Calculated properties

Electron transport in dibismuth tritelluride (Bi2Te3) in #160 was studied in r²SCAN + SOC (remark: The undoped crystal's own electrons and holes change the coefficient by 10 μV/K or more up to 10¹⁸ per cm³ at 300 K, up to 10¹⁹ at 600 K and up to 10²⁰ at 900 K, and the second set's often at heavier doping and lower temperature too. Those values hang on the gap, and on giving electrons and holes the same relaxation time. r2SCAN usually makes a gap too narrow. HSE06 gives these bands a gap of 0.25 eV), where its max. power factor/τ (T = 300 K) equals 5.4 ×10¹⁰ W/(m K² s) and its max. power factor/τ (T = 600 K) equals 13 ×10¹⁰ W/(m K² s).
Electrons in Cu3VO4 in I-42m was studied in r²SCAN + SOC (remark: The undoped crystal's own electrons and holes change the coefficient by 10 μV/K or more up to 10¹⁹ per cm³ at 600 K and up to 10¹⁹ at 900 K, and the second set's often at heavier doping and lower temperature too. Those values hang on the gap, and on giving electrons and holes the same relaxation time. r2SCAN usually makes a gap too narrow. HSE06 gives these bands a gap of 1.79 eV), where its max. power factor/τ (T = 300 K) equals 3.2 ×10¹⁰ W/(m K² s), its max. power factor/τ (T = 600 K) equals 8.6 ×10¹⁰ W/(m K² s) and its max. power factor/τ (T = 900 K) equals 16 ×10¹⁰ W/(m K² s).
Within HSE06 + SOC, electron transport in Pd3Cs2S4 in #69 is found to have a max. power factor/τ (T = 300 K) of 25 ×10¹⁰ W/(m K² s), a max. power factor/τ (T = 600 K) of 41 ×10¹⁰ W/(m K² s) and a max. power factor/τ (T = 900 K) of 45 ×10¹⁰ W/(m K² s).
Within r²SCAN + SOC, electron transport in cristobalite-type phosphoryl nitride in #24 is found to have a (S²σ/τ)_max at T = 300 K subject to abs(S) ≥ 100 μV/K of 9.2 ×10¹⁰ W/(m K² s).
Within HSE06 + SOC, electron transport in niobium oxide trichloride (NbOCl3) in #113 (remark: The electrons are so heavy that they may hop rather than move in bands, which the calculation assumes) is found to have a max. power factor/τ (T = 300 K) of 5.6 ×10¹⁰ W/(m K² s), a max. power factor/τ (T = 600 K) of 12 ×10¹⁰ W/(m K² s) and a max. power factor/τ (T = 900 K) of 16 ×10¹⁰ W/(m K² s).
Electron transport in rubidium hexafluorobismuthate (RbBiF6) in #148 was studied in HSE06 + SOC, where its max. power factor/τ (T = 300 K) equals 4.1 ×10¹⁰ W/(m K² s), its max. power factor/τ (T = 600 K) equals 10 ×10¹⁰ W/(m K² s) and its max. power factor/τ (T = 900 K) equals 14 ×10¹⁰ W/(m K² s).
Within r²SCAN + SOC, mobile holes (h⁺) in Al2CuAgO4 in #187 (remark: The undoped crystal's own electrons and holes change the coefficient by 10 μV/K or more up to 10¹⁸ per cm³ at 900 K, and the second set's often at heavier doping and lower temperature too. Those values hang on the gap, and on giving electrons and holes the same relaxation time. r2SCAN usually makes a gap too narrow. HSE06 gives these bands a gap of 2.34 eV) is found to have a max. power factor/τ (T = 300 K) of 39 ×10¹⁰ W/(m K² s), a max. power factor/τ (T = 600 K) of 52 ×10¹⁰ W/(m K² s) and a max. power factor/τ (T = 900 K) of 60 ×10¹⁰ W/(m K² s).
Within HSE06 + SOC, holes in CaSn2S3 in I4/mmm is found to have a (S²σ/τ)_max at T = 900 K subject to abs(S) ≥ 100 μV/K of 40 ×10¹⁰ W/(m K² s).
Within HSE06 + SOC, mobile holes (h⁺) in Ta3InO9 in #11 is found to have a max. power factor/τ (T = 300 K) of 22 ×10¹⁰ W/(m K² s), a max. power factor/τ (T = 600 K) of 30 ×10¹⁰ W/(m K² s) and a max. power factor/τ (T = 900 K) of 30 ×10¹⁰ W/(m K² s).
Within HSE06 + SOC, electron transport in AlInZnO4 in #63 is found to have a max. power factor/τ (T = 300 K) of 2.3 ×10¹⁰ W/(m K² s), a max. power factor/τ (T = 600 K) of 6.2 ×10¹⁰ W/(m K² s) and a max. power factor/τ (T = 900 K) of 11 ×10¹⁰ W/(m K² s).
Within HSE06 + SOC, mobile holes (h⁺) in zinc monoxide (ZnO) is found to have a max. power factor/τ (T = 300 K) of 14 ×10¹⁰ W/(m K² s), a max. power factor/τ (T = 600 K) of 39 ×10¹⁰ W/(m K² s) and a max. power factor/τ (T = 900 K) of 63 ×10¹⁰ W/(m K² s).
Mobile holes (h⁺) in Bi2Ba4O in #139 was studied in r²SCAN + SOC (remark: The undoped crystal's own electrons and holes change the coefficient by 10 μV/K or more up to 10¹⁸ per cm³ at 600 K and up to 10¹⁹ at 900 K, and the second set's often at heavier doping and lower temperature too. Those values hang on the gap, and on giving electrons and holes the same relaxation time. r2SCAN usually makes a gap too narrow. HSE06 gives these bands a gap of 0.48 eV), where its max. power factor/τ (T = 300 K) equals 4.0 ×10¹⁰ W/(m K² s), its max. power factor/τ (T = 600 K) equals 8.5 ×10¹⁰ W/(m K² s) and its max. power factor/τ (T = 900 K) equals 13 ×10¹⁰ W/(m K² s).